Calculated properties

NbCo4Ga3 (R-3m, #166) by DFT-r2SCAN -> Nb 4d partial density of states at the Fermi level per eV per Nb atom 0.42, Co 3d partial density of states at the Fermi level per eV per Co atom 0.45, Ga 4s partial density of states at the Fermi level per eV per Ga atom 0.028, Ga 4p partial density of states at the Fermi level per eV per Ga atom 0.14
Y2Rh3Ir2B4 (Fmmm, #69) by DFT-r2SCAN -> Y 4d partial density of states at the Fermi level per eV per Y atom 0.72, Rh 4d partial density of states at the Fermi level per eV per Rh atom 0.34, Ir 5d partial density of states at the Fermi level per eV per Ir atom 0.19, B 2p partial density of states at the Fermi level per eV per B atom 0.17